Calculated properties

Task: estimate the r²SCAN result for Cu12O16P3Rh [#1].
Answer: cell volume (32 atoms) 366.1 Å³

Task: estimate the HSE result for Cu2Se3Ti [#12].
Answer: cell volume 472.6 Å³ and number of atoms in the cell 24